Computed values

compound & symmetry & theory & result \\
\hline
Zr₃MoRu₂Si₃ & Amm2 & DFT (r2SCAN) & cell volume 289.7 Å³; number of atoms in the cell 18 \\
RhIr₅B₄ & C2/m & DFT (r2SCAN) & cell volume V (20 atoms) 233.2 Å³; volume per atom 11.66 Å³ \\
Ta₃W₂Mo & P3m1 & EAM (force field) & cell volume (6 atoms) 100.7 Å³ \\
ZrSiS (zirconium silicon sulfide) & P4/nmm & DFT (PBEsol) & volume of the unit cell (Z = 2) 99.42 Å³ \\
Rb₄OCl₂ & I4/mmm & N12 & unit cell volume (Z = 2) 487.5 Å³ \\
Hf6CuTe2 & P-62m & r2SCAN+D3(BJ)-ATM & cell volume 184.0 Å³; number of atoms in the cell 9 \\
Ba₈CaAu₄ & C2/m & DFT (r2SCAN) & unit cell volume 1277 Å³; number of formula units Z 2; volume per atom 49.12 Å³ \\
TaPtSi & P6̄2m & DFT (r2SCAN) & conventional cell volume 136.2 Å³; number of atoms in the cell 9 \\
FePt₄Ni₇ & P1̄ & EAM (force field) & unit cell volume 142.2 Å³; number of formula units Z 1; volume per atom 11.85 Å³ \\
MgRuPBi & R3m & DFT (PBE) & unit cell volume (hexagonal axes) 265.1 Å³; number of atoms in the cell 12 \\
Y2ZnSe4 & Fd-3m & r2SCAN+rVV10 & conventional cell volume 1490 Å³; number of atoms in the cell 56 \\
MgCdSSe & R3m & SevenNet-0 (machine-learned potential) & unit cell volume (hexagonal axes) 635.5 Å³; number of atoms in the cell 24 \\
NaTlPu₂Cl₈ & P2/m & r2SCAN+rVV10 & unit cell volume 362.8 Å³; number of atoms in the cell 12; volume per atom 30.23 Å³ \\
MgAl₂Se₄ & R3̄m & DFT (PBE) & unit cell volume (hexagonal axes, Z = 3) 558.0 Å³ \\
Ac₂ScSiAs & P4/nmm & DFT (r2SCAN) & unit cell volume 306.3 Å³; number of atoms in the cell 10 \\
TiNiCuAl & F4̄3m & DFT (r2SCAN) & cell volume (16 atoms) 206.2 Å³ \\
LaTi₅Al₄ & P4/mmm & PET-OMat-S (machine-learned potential) & cell volume 181.4 Å³; number of atoms in the cell 10; volume per atom 18.14 Å³ \\
PtCo₂Ge₄ & R3̄m & HISS & cell volume V (hexagonal axes, 21 atoms) 303.9 Å³ \\
Sr₂TiNbO₆ & P4/mmm & PET-MAD-S 1.6 (machine-learned potential) & unit cell volume (Z = 1) 125.7 Å³ \\
AlRh2NiC & P4/mmm & DFT (PBEsol) & volume of the unit cell (5 atoms) 59.58 Å³; volume per atom 11.92 Å³ \\
Li₂SiO₃ (lithium metasilicate) & Cmc2₁ & r2SCAN+D3 & cell volume V 229.7 Å³; number of formula units Z 4 \\
In₂Pd₃Zn & P4/mmm & DFT (PBEsol) & unit cell volume (Z = 1) 95.83 Å³ \\
LiFePb2O6 & R3 & DFT (PBEsol) & cell volume (hexagonal axes) 341.9 Å³; number of formula units Z 3 \\
RbKPdH₂ & I4mm & PET-OMAD-S (machine-learned potential) & unit cell volume (Z = 2) 216.4 Å³ \\